Computed values

BaLaAuS₃ (space group Pnma) by r2SCAN+rVV10 -> unit-cell volume 599.0 Å³, number of atoms in the cell 24, volume per atom 24.96 Å³